First-principles data

crystal; symmetry; functional; visible light transmittance of a 10 nm film [%]; bandwidth of hyperbolic dispersion [eV]; average imaginary part of the interband relative permittivity (800–2500 nm)
BaLaAg10; Pmmm; DFT (r2SCAN); 44; 0.00; 33
Cs2BiTe3; Cmcm; r²SCAN+rVV10; 69; 0.73; 2.1